Computed values

At the DFT-HSE06 level, the (100) surface plane of C5H8O5Zn (P21/c, No. 14) (terminated by H over H, from the bulk band edges) shows a surface electron affinity of 1.00 eV.